Calculated properties

With r²SCAN+rVV10, we obtain for Cu2MgIn2S5 [Cm] a net spin moment of 0.00 μB/atom.